crystal & symmetry & method & remark & result \\
\hline
Mn2CrCo6Ge3 & C2/m & PBEsol & another spin order may be lower & magnetic moment per formula unit 14.00 μB \\
W2CrFe3 & #166 & r2SCAN & - & net magnetic moment 0.00 μB per formula unit \\
CoRuAgCu & #25 & r2SCAN & another spin order may be lower & total spin moment per formula unit 3.13 μB \\
1T-manganese dioxide & - & r²SCAN+rVV10 & - & net magnetic moment 0.00 μB/formula unit \\
AuSe (gold monoselenide) & #69 & r²SCAN+D4 & - & total spin moment 0.00 μB per formula unit \\
MnBr2 (manganese(II) bromide) & #12 & rVV10 & - & total magnetic moment 0.00 μB/formula unit \\
ZnGaAlTe4 & I-4 & r2SCAN & - & net moment per formula unit 0.00 μB \\
NeFe2F6 & Fm-3m & r²SCAN+U & - & magnetic moment 0.00 μB per formula unit \\